r²SCAN predicts that Ta79Cu15Ti6 glass (remark: a learned potential made the glass; some cells are partly ordered; this method failed its lab check) has a total thermal conductivity (T = 100 K) of 2.11 W/(m·K), a total thermal conductivity (T = 150 K) of 2.99 W/(m·K), a total thermal conductivity (T = 200 K) of 3.83 W/(m·K), a total thermal conductivity (T = 250 K) of 4.67 W/(m·K), a total thermal conductivity (T = 400 K) of 7.16 W/(m·K) and a total thermal conductivity (T = 500 K) of 8.84 W/(m·K).
r²SCAN gives W70Ti11Si19 glass (remark: a learned potential made the glass; some cells are partly ordered; this method failed its lab check) a total thermal conductivity (T = 100 K) of 1.79 W/(m·K), a total thermal conductivity (T = 150 K) of 2.53 W/(m·K), a total thermal conductivity (T = 200 K) of 3.25 W/(m·K), a total thermal conductivity (T = 250 K) of 3.97 W/(m·K), a total thermal conductivity (T = 400 K) of 6.13 W/(m·K) and a total thermal conductivity (T = 500 K) of 7.60 W/(m·K).